{"compound": "hexagonal CuTb3SiSe7", "space_group": "No. 173", "system": "Cu-on-Si antisite defect, at the defect's most favorable μ limit", "method": "r2SCAN with HSE06 band edges", "formation energy with Fermi level in mid gap [eV]": 0.78}
{"compound": "stannite-type FeCu2GeSe4", "system": "neutral Se monovacancy, in the selenium-rich limit", "method": "r2SCAN", "unrelaxed formation energy [eV]": 3.33, "change of net moment [μB]": 0.0}
{"compound": "monoclinic ThCaK2Te4", "space_group": "No. 10", "method": "r2SCAN+rVV10", "distance to the next valence band [eV]": 0.01}
{"compound": "Ba2PI", "space_group": "R-3m", "method": "r2SCAN+rVV10", "bulk over shear modulus": 1.80, "longitudinal sound speed [km/s]": 3.38, "transverse sound speed [km/s]": 1.91, "mean sound speed [km/s]": 2.13, "Debye temperature [K]": 185, "minimum lattice thermal conductivity [W/(m K)]": 0.34}